Computed values

r²SCAN gives MgCrIr4Ga2 (P4/mmm) a magnitude of the Cr spin magnetic moment with spin-orbit coupling of 2.51 μ_B.
r²SCAN gives Fe2Y6Sb (Immm) a magnitude of the Y spin magnetic moment with spin-orbit coupling of 0.19 μ_B and a total m_s (with SOC) of 1.80 μB per formula unit.
r2SCAN+rVV10 gives CeCaI4 (P2/m) a magnitude of the Ce spin magnetic moment with spin-orbit coupling of 1.55 μ_B.
r2SCAN+rVV10 gives NpHgCl3 (P-1) a magnitude of the Np spin magnetic moment with spin-orbit coupling of 3.52 μ_B.
r²SCAN predicts that W3V2Ta3 (Immm) has a magnitude of the V spin magnetic moment with spin-orbit coupling of 0.45 μ_B.
r²SCAN gives Au5Pd5Fe2 (C2/m) a magnitude of the Fe spin magnetic moment with spin-orbit coupling of 3.54 μ_B.
r²SCAN predicts that RbPuC2O6 (C2/c) has a magnitude of the Pu spin magnetic moment with spin-orbit coupling of 4.30 μ_B.
r²SCAN gives Ti4TaMn5 (P4/mmm) a magnitude of the Ta spin magnetic moment with spin-orbit coupling of 0.17 μ_B and a total m_s (with SOC) of 3.80 μB per formula unit.